crystal & space group & theory & remark & exothermicity of the reaction with Mg(s) [eV per Mg atom] \\
\hline
Y5C2Te3 & P-6m2 & r2SCAN+rVV10 & the crystal is unstable & 0.05 \\